Calculated properties

Q: What does strained cells' levels (r²SCAN, without spin-orbit coupling) give for Ag2InGaTe4 (space group I-4) (temperature: 600, bands: hse06, carriers: holes, doping: 19)?
A: The valence-band deformation potential is 2.7 eV.